| Formula | Space group | Functional | Energy of formation [eV per atom] |
|---|---|---|---|
| tetragonal Ti₄Ru₅Ga | P4/mmm | r²SCAN | -0.78 |
| orthorhombic Ta₄Rh₅Ga | Pmmm | r²SCAN | -0.53 |
| orthorhombic MgCoPdO₄ | Imma | r²SCAN+U | -1.50 |
| orthorhombic Y₂AuSe | Cmcm | r²SCAN | -1.50 |